First-principles data

[BEEF-vdW] TiAu2Cu [P4/mmm], Pd substituting for Au, 1 in 16 (remark: doubtful: it includes the strain energy of another functional's geometry): substitution energy = -0.32 eV
[r²SCAN] ordered Zr0.5Ti0.5PdCuAl [P-4m2], Sc_Ti center, 1 out of 4: substitution energy = -0.49 eV
[GGA-PBEsol] Mg2Pd3Sn3 [P63/mcm], Pb_Mg center, 1 out of 8: substitution energy = 1.35 eV
[r²SCAN] AuMg3Pt12 [P4/mmm], Li_Mg center (site 1 of 2), 1 out of 6: substitution energy = 0.82 eV
[rMS-RPBEl] beta-GaSe, Ta_Se center, 1 out of 16 (remark: doubtful: it includes the strain energy of another functional's geometry): substitution energy = 5.75 eV
[MACE-MPA-0 (machine-learned potential)] Mg12AuIn3 [P4/mmm], Tl substituting for In (site 1 of 2), 1 in 6: substitution energy = 0.17 eV
[r²SCAN] Ba3Pd2Zn4 [C2/m], Li_Zn center (next to 1 Pd and 2 Zn), 1 out of 12: substitution energy = 0.35 eV
[r2SCAN+D3(BJ)] BiLa2O2 [I4/mmm], S_O center, 1 out of 10: substitution energy = 4.09 eV
[MACE-MPA-0 (machine-learned potential)] ordered Sr0.125Ca0.875 [Fm-3m], La_Sr center, 1 out of 4: substitution energy = 0.26 eV
[r²SCAN] O4SnSr2 [P42/ncm], Ge_Sn center, 1 out of 4 (remark: doubtful: this method may have relaxed the cell to another structure than the given one): substitution energy = 0.04 eV
[HSE] MgSrZn [P-6m2], Al_Zn center, 1 out of 12: substitution energy = 0.04 eV
[HSE] HfN3NbZr [P-6m2], W_Hf center, 1 out of 8: substitution energy = 3.41 eV